First-principles data

Cr₂NiO₄ (space group Fd3̄m) was studied in PBEsol, where its unit cell volume (56 atoms) equals 555.1 Å³ and its volume per atom equals 9.912 Å³. SrGeS3 (space group P21/c) was studied in r²SCAN+rVV10, where its volume of the conventional unit cell equals 986.8 Å³ and its number of atoms in the cell equals 40. β-NaFeO2-type CdGeN₂ was studied in r²SCAN+D4, where its volume of the unit cell equals 208.0 Å³ and its number of atoms in the cell equals 16. Within PBEsol, InAlPd₄La (space group I4̄m2) is found to have a conventional cell volume (14 atoms) of 249.9 Å³ and a volume per atom of 17.85 Å³. Zr3C2 (space group R-3c) was studied in PBEsol, where its cell volume V (hexagonal axes, 30 atoms) equals 451.9 Å³. 4H-SnS₂ was studied in r²SCAN+rVV10, where its unit cell volume (Z = 2) equals 138.2 Å³ and its volume per atom equals 23.03 Å³. Hg₂Cd₃MgSe₆ (space group P3m1) was studied in LDA, where its cell volume V equals 330.1 Å³ and its number of formula units Z equals 1. Within r²SCAN+rVV10, In₂BiRbBr₆ (space group R3) is found to have a cell volume (hexagonal axes, Z = 3) of 1108 Å³ and a volume per atom of 36.95 Å³.